Simulation summary

DFT (r2SCAN) gives ZnCePO [R3̄m] (at 300 kelvin) a lattice thermal conductivity within one 100 nm grain (a) of 5.0 W/(m K), a lattice thermal conductivity within one 100 nm grain (b) of 5.0 W/(m K) and a lattice thermal conductivity within one 100 nm grain (c) of 2.5 W/(m K).